Computed values

formula, space group, functional, cell volume V [Å³], number of formula units Z
NiCoTaHf, "Amm2, No. 38", SevenNet-0 (machine-learned potential), 121.5, 2
K2Fe(CO3)2, C2/m, r2SCAN+U, 268.6, 2